Computed values

crystal, space group, case, theory, remark, trap level E_t − E_v (-2/-3) [eV], trap depth E_c − E_t (-2/-3) [eV]
4H-SiC, P63mc, P on C's site next to a vacancy of Si, HSE06 hybrid DFT, P_C–v_Si can rearrange into a lower defect, 2.77, 0.37